We ran DFT (r2SCAN) on PaCm₄O₁₀ (space group I4/mmm, #139) and found that its energy above hull is 12 meV/atom, its cohesive energy is 6.70 eV/atom, its states at Fermi level is 0.39 per eV per atom, its unenhanced Sommerfeld coefficient is 1.12 ×10⁻⁴ k_B/K per atom, its density is 11.44 g/cm³ and its net moment is 25 μB per formula unit. When Ca₃CuAu₆Ge₄ (space group Imm2, #44) is calculated with DFT (r2SCAN), the energy above hull is 22 meV/atom, the cohesive energy is 3.81 eV/atom, the states at Fermi level is 0.32 per eV per atom, the unenhanced Sommerfeld coefficient is 10.5 mJ/(mol K²), the density is 10.08 g/cm³ and the formation energy with spin-orbit coupling is -0.521 eV/atom.